Calculated properties

With r²SCAN, we obtain for LuNiSi [Pnma] a cell volume V of 190.8 Å³ and a number of atoms in the cell of 12. With r²SCAN, we obtain for In4Zr5Hf [P4/mmm] a cell volume V of 222.5 Å³ and a number of formula units Z of 1. With r²SCAN, we obtain for SrCa3Ag3Pd [Pmm2] a cell volume V of 202.6 Å³ and a number of atoms in the cell of 8. Calculations on SnK2H6 [P-3m1] with PET-OMat-S+D3(BJ) (machine-learned potential) yield a cell volume V of 124.9 Å³ and a number of formula units Z of 1. Calculations on MgLaSiO4F [C2/c] with r²SCAN yield a cell volume V of 389.4 Å³ and a number of atoms in the cell of 32. With PET-OMat-S (machine-learned potential), we obtain for CuGaS2 [P3m1] a cell volume V of 77.49 Å³ and a number of formula units Z of 1. Calculations on Na2Te4O9 [P-1] with r²SCAN yield a cell volume V (Z = 2) of 469.2 Å³. With r2SCAN+rVV10, we obtain for ZnCs2SiTe4 [P2/c] a cell volume V of 625.1 Å³, a number of formula units Z of 2 and a volume per atom of 39.07 Å³. Calculations on In3GaSe4 [Cm] with PBE+D3(BJ) yield a cell volume V of 449.3 Å³ and a number of atoms in the cell of 16. With r²SCAN, we obtain for Sn3Mn4Ba4Ge [I4mm] (remark: not the ground state) a cell volume V of 736.9 Å³ and a number of formula units Z of 2. With MACE-MPA-0 (machine-learned potential), we obtain for In4P3Bi [P-43m] a cell volume V of 238.0 Å³, a number of atoms in the cell of 8 and a volume per atom of 29.75 Å³. Calculations on CrAsTe [Pca21] with HSE yield a cell volume V of 260.2 Å³, a number of formula units Z of 4 and a volume per atom of 21.68 Å³. Calculations on V3Te2 [I4/mmm] with r2SCAN+rVV10 yield a cell volume V (Z = 2) of 198.3 Å³. Calculations on NbKS2 [P63/mmc] with HSE06+D3 yield a cell volume V (8 atoms) of 150.8 Å³ and a volume per atom of 18.85 Å³. With r2SCAN+U, we obtain for Li4Ni3MnFe2W2O16 [Cm] a cell volume V (56 atoms) of 571.8 Å³. Calculations on Ti3Ni3Li4Sb2O16 [C2/m] with r2SCAN+U yield a cell volume V (Z = 2) of 605.9 Å³. With r²SCAN, we obtain for CoTc2V2Ti [Cmmm] a cell volume V (12 atoms) of 161.9 Å³. With GGA-PBEsol, we obtain for NbNiSi [Imma] a cell volume V of 154.1 Å³, a number of formula units Z of 4 and a volume per atom of 12.84 Å³. Calculations on B2 PtAl [Pm-3m] with BEEF-vdW yield a cell volume V (Z = 1) of 29.74 Å³. With r2SCAN+D4, we obtain for Te2SeO7 [Pmn21] a cell volume V of 304.6 Å³, a number of atoms in the cell of 20 and a volume per atom of 15.23 Å³. With r2SCAN+U, we obtain for NiAlO5As [P-1] a cell volume V (Z = 4) of 329.6 Å³. Calculations on Mn3BaO4 [P63mc] with r2SCAN+U yield a cell volume V of 250.6 Å³, a number of atoms in the cell of 16 and a volume per atom of 15.66 Å³. Calculations on Al4Cu2Ag [R-3m] with GGA-PBEsol yield a cell volume V (hexagonal axes) of 309.8 Å³ and a number of atoms in the cell of 21. With PET-OMat-S (machine-learned potential), we obtain for Co4RhNb [F-43m] a cell volume V (Z = 4) of 298.3 Å³. With r2SCAN+rVV10, we obtain for Ni2SSe2 [R-3m] a cell volume V (hexagonal axes, Z = 3) of 239.6 Å³. With HSE, we obtain for Ga3AlP2Sb2 [Cmm2] a cell volume V of 391.3 Å³ and a number of formula units Z of 2. With r²SCAN, we obtain for BiSbO3 [Pna21] a cell volume V of 354.7 Å³, a number of atoms in the cell of 20 and a volume per atom of 17.73 Å³. With r²SCAN, we obtain for GaVO2 [R-3m] a cell volume V (hexagonal axes) of 130.5 Å³, a number of formula units Z of 3 and a volume per atom of 10.87 Å³. Calculations on corundum (Al2O3) with HSEsol yield a cell volume V (hexagonal axes, Z = 6) of 249.9 Å³. Calculations on Ba2GeP2 [P21/c] with r2SCAN+rVV10 yield a cell volume V of 588.6 Å³ and a number of formula units Z of 4. Calculations on fluorite-type CoSi2 [Fm-3m] with AM05 yield a cell volume V (Z = 4) of 149.1 Å³. With r2SCAN+U, we obtain for PuNiMgO6 [C2/c] a cell volume V of 406.4 Å³ and a number of formula units Z of 4.